Calculations on CsH5P2O8 [P21/c, monoclinic] with r2SCAN shifted to the HSE06 gap yield a 589 nm refractive index along an indicatrix axis inclined at 27° to a of 1.50, a n(589 nm) at 20° from c of 1.53 and a real part of the refractive index for E ∥ b at 589 nm of 1.53.
Calculations on Mn2Tl2Br7 [P-1, triclinic] with r2SCAN+U+rVV10 yield a computed band-gap energy of 0.07 eV.
Calculations on Pb3Hg5S6Se2 [P3m1] with r2SCAN yield a density ρ of 6.832 g/cm^3, a mean nearest-neighbour distance of 2.655 angstrom, an a-axis lattice constant of 4.250 angstrom, a lattice parameter c of 30.68 angstrom and a ⟨dNN⟩ (Pb site, 4-fold coordination) of 2.895 angstrom.
Calculations on Bi10Te3 [R-3m, rhombohedral] with r2SCAN+rVV10 yield a DOS at the Fermi level of 0.056 per eV per atom.